compound & space group & method & remark & bulk modulus divided by modulus of rigidity & longitudinal sound velocity v$_L$ [km s⁻¹] & shear wave velocity [km s⁻¹] & Debye velocity [km s⁻¹] & T$_D$ [K] & lower limit of lattice thermal conductivity [W/m-K] \\
\hline
triclinic Ag2 Al1 Co1 F7 & #2 & r²SCAN+U & - & 2.84 & 4.74 & 2.32 & 2.61 & 333 & 0.96 \\
tetragonal C1 Ni1 Pd1 Sc2 & #123 & r2SCAN & metallic, and in good metals electrons carry most of the heat & 2.08 & 6.22 & 3.37 & 3.76 & 454 & 1.2 \\
monoclinic Ba1 In2 Sr8 & #12 & r2SCAN & metallic, and in good metals electrons carry most of the heat & 1.79 & 2.75 & 1.55 & 1.73 & 141 & 0.24 \\
tetragonal Ba7 Bi2 O2 Sn1 & #139 & r²SCAN+rVV10 & - & 1.64 & 3.38 & 1.96 & 2.18 & 199 & 0.38 \\
tetragonal Ag2 Cu7 & #139 & r2SCAN & metallic, and in good metals electrons carry most of the heat & 5.08 & 4.32 & 1.71 & 1.94 & 246 & 0.79 \\
triclinic F3 O1 Sb1 & #2 & r²SCAN+rVV10 & - & 2.16 & 3.12 & 1.67 & 1.86 & 224 & 0.58 \\
tetragonal La3 Rh1 Te2 & #139 & r²SCAN+rVV10 & metallic, and in good metals electrons carry most of the heat & 2.04 & 3.69 & 2.01 & 2.24 & 211 & 0.43 \\
orthorhombic CH$_3$Cl & #36 & r²SCAN+rVV10 & - & 1.64 & 3.53 & 2.05 & 2.27 & 302 & 0.85 \\
tetragonal Ag1 Ba1 Bi2 Mg1 & #119 & r²SCAN+rVV10 & metallic, and in good metals electrons carry most of the heat & 3.34 & 2.81 & 1.30 & 1.46 & 140 & 0.31 \\
NdAgSn & P63mc & r2SCAN & metallic, and in good metals electrons carry most of the heat & 1.71 & 4.01 & 2.30 & 2.55 & 259 & 0.55 \\
trigonal Ge1 Hg1 S1 & #156 & r²SCAN+rVV10 & - & 3.04 & 2.32 & 1.11 & 1.25 & 127 & 0.30 \\
KYS2 & R-3m & r²SCAN+rVV10 & - & 1.53 & 5.43 & 3.21 & 3.55 & 360 & 0.76 \\
orthorhombic Co2 Ta1 Y2 & #71 & r2SCAN & metallic, and in good metals electrons carry most of the heat & 3.17 & 4.11 & 1.94 & 2.18 & 242 & 0.62 \\
cubic Cr4 Nb1 Ti1 & #216 & r2SCAN & metallic, and in good metals electrons carry most of the heat & 2.79 & 6.86 & 3.38 & 3.79 & 474 & 1.3 \\
monoclinic F4 O2 Zn2 & #12 & r²SCAN+rVV10 & - & 2.19 & 3.71 & 1.98 & 2.21 & 283 & 0.79 \\
triclinic Co(VO)$_2$(PO$_4$)$_2$·4H$_2$O & #2 & r²SCAN+U & - & 3.22 & 6.26 & 2.93 & 3.30 & 461 & 1.5 \\